Computed values

Co₃GeSnS₂ (R3̄m, #166)
functional: HSEsol
net magnetic moment: 1.00 μB/formula unit

HfFe₄Si₃ (R3̄m, #166)
functional: DFT-PBE
net moment per formula unit: 0.00 μB

LaHCl₂ (P6₃/mmc, #194)
functional: r2SCAN+rVV10
net moment: 0.00 μB/formula unit

CaCdSn2O6 (R3)
functional: hybrid DFT (HSE06)
total magnetic moment: 0.00 μB/formula unit

Zr₄Co₃Ni (Im3̄m, #229)
functional: DFT (r2SCAN)
net magnetic moment: 2.94 μB/formula unit

SiP₂O₇ (R3̄, #148)
functional: DFT (r2SCAN)
total spin moment: 0.00 μB per formula unit

Na₃InU₃Se₈ (R3̄m, #166)
functional: r2SCAN+rVV10
total spin moment: 7.88 μB/formula unit

Li₂TmCuO₄ (C2/m, #12)
functional: DFT (r2SCAN)
remark: 4f moments left out
total spin moment: 0.00 μB per formula unit

CdZn2Se3 (Cmc21)
functional: r2SCAN+rVV10
net moment per formula unit: 0.00 μB

BaYIO6 (P312)
functional: DFT (r2SCAN)
magnetic moment: 0.00 μB per formula unit

Cs₃MgInSn₃ (P2₁2₁2₁, #19)
functional: DFT (r2SCAN)
net magnetic moment: 0.00 μB per formula unit

PuOF (P4/nmm, #129)
functional: HISS
remark: other calculations of this phase find no net moment
total spin moment: 5.00 μB per formula unit

MnFeCo3Ni3 (P4mm)
functional: DFT-PBE
remark: another spin order may be lower
magnetic moment: 12.23 μB/formula unit

HfNbWN₅ (Cmc2₁, #36)
functional: DFT (r2SCAN)
magnetic moment: 0.00 μB per formula unit

MnRu₃In₄Sn₄ (P4, #75)
functional: DFT-PBEsol
remark: another spin order may be lower
total magnetic moment per formula unit: 2.49 μB

ThNF (Pmmn, #59)
functional: hybrid DFT (HSE06)
total spin moment per formula unit: 0.00 μB

Ba₄Sr₂C₉ (C2/m, #12)
functional: DFT (r2SCAN)
total spin moment: 0.00 μB/formula unit

Ag₂PdBr₄ (C2/m, #12)
functional: r2SCAN+rVV10
magnetic moment per formula unit: 0.00 μB

CsRb3Cd4Cl12 (Pm)
functional: r2SCAN+rVV10
net magnetic moment: 0.00 μB per formula unit

ThOTe (P4/nmm)
functional: hybrid DFT (HSE06)
total spin moment: 0.00 μB per formula unit

FeCoPtNi (P4/mmm, #123)
functional: DFT-PBEsol
remark: another spin order may be lower
total magnetic moment: 5.38 μB/formula unit

Hf₂GaSbPo₂ (P4̄m2, #115)
functional: r2SCAN+rVV10
magnetic moment: 0.00 μB/formula unit

Be2ZrTe4 (R-3m)
functional: r2SCAN+rVV10
total spin moment: 0.00 μB/formula unit

NbMo₂O₈ (C2/m, #12)
functional: r2SCAN+rVV10
remark: the magnetic order is undecided
total magnetic moment: 0.48 μB/formula unit

KNa₅V₂O₂S₆ (P2₁/m, #11)
functional: hybrid DFT (HSE06)
net moment: 0.00 μB/formula unit

Gd₃MoO₆ (R3̄, #148)
functional: DFT (r2SCAN)
magnetic moment: 24.0 μB per formula unit

Mn₄NbGa₃ (I4/mmm, #139)
functional: MS1
remark: another spin order may be lower
total magnetic moment: 11.99 μB per formula unit

La₂RuAlO₆ (I4/m, #87)
functional: DFT-PBEsol
remark: another spin order may be lower
net magnetic moment: 1.00 μB/formula unit

Hf₅B₂ (Cmmm, #65)
functional: DFT (r2SCAN)
net magnetic moment: 0.00 μB per formula unit

LiMnP (P4₂/mmc, #131)
functional: r2SCAN+rVV10
magnetic moment per formula unit: 0.00 μB

cubic Cs₂AgBiBr₆
functional: r2SCAN+rVV10
magnetic moment: 0.00 μB/formula unit

Na₃Mg₂In₃ (R3̄m, #166)
functional: r2SCAN+rVV10
total spin moment per formula unit: 0.00 μB